We ran r²SCAN+rVV10 on triclinic C10H12O3N2 (P1) and found that its average Bader volume per C atom is 10.4 Å³, its average Bader volume per H atom is 6.0 Å³, its average Bader volume per O atom is 16.5 Å³ and its average Bader volume per N atom is 15.9 Å³.